[vdW-DF-cx] CuGaI4 in C2/m, #12: unit cell volume = 370.5 Å³, number of formula units Z = 2